Simulation summary

| Formula | Symmetry | Theory | Remark | Total magnetic moment [μB/formula unit] |
|---|---|---|---|---|
| PbSiAsO6 | P312 | r2SCAN+rVV10 | - | 0.00 |
| cesium dititanate (Cs2Ti2O5) | C2/m | HSE06 hybrid DFT | - | 0.00 |
| Mn2GeSe4 | I-42m | MGGAC | not the ground state | 10.00 |
| Fe2Pt3Ni intermetallic | C2/m | SOGGA11 | another spin order may be lower | 7.71 |
| YFeAl2 intermetallic | Cmcm | r2SCAN meta-GGA | - | 2.11 |
| gallium hafnium sulfide (GaHfS3) | P3m1 | r2SCAN+rVV10 | - | 0.00 |
| hafnium titanium nitride (HfTi3N) | Pmn21 | r2SCAN meta-GGA | - | 0.00 |
| Y8C3Te2 | C2/m | r2SCAN meta-GGA | - | 2.69 |
| alpha-terbium metaborate | - | r2SCAN meta-GGA | 4f moments left out | 0.00 |
| Sr3FeSbO7 | I4mm | r2SCAN+U | - | 0.00 |
| Rh3Bi14 intermetallic | Fddd | r2SCAN+rVV10 | - | 0.00 |
| AsSeS | C2 | r2SCAN+D4 | - | 0.00 |